Within r2SCAN, ZnFe₂Hf₂ (Immm, no. 71) is found to have a DOS(E_F) (with SOC) of 0.78 per eV per atom and an atomisation energy per atom including spin-orbit effects of 4.62 eV/atom.
wolframite-type scandium orthoniobate was studied in r2SCAN, where its cell volume per atom equals 11.7 Å³ per atom.